formula	space group	method	average LO phonon energy [meV]
orthorhombic Rb2Se3	Cmc21, orthorhombic	r²SCAN+rVV10 and r²SCAN	15
omeiite (OsAs2)	Pnnm	r2SCAN	32
orthorhombic zinc tantalate	Pbcn, orthorhombic	r2SCAN	77
rucklidgeite (PbBi2Te4)	-	r²SCAN+rVV10 and r²SCAN	15
Ba2ScAlS5	Cmc21	r²SCAN+rVV10 and r²SCAN	33
monoclinic yttrium oxytungstate	-	r2SCAN	72
tetragonal Cd3BeS4	I-42m, tetragonal	r2SCAN	39
cubic Sn3As4	P-43m, cubic	r²SCAN+rVV10 and r²SCAN	25
demicheleite-(Cl) (bismuth sulfochloride)	-	r²SCAN+rVV10 and r²SCAN	24
tetragonal Mg2HgZnS4	I-42m, tetragonal	r2SCAN	33
monoclinic lanthanum tantalum oxynitride	P21/c, monoclinic	r2SCAN	73
w-boron arsenide	-	r2SCAN	86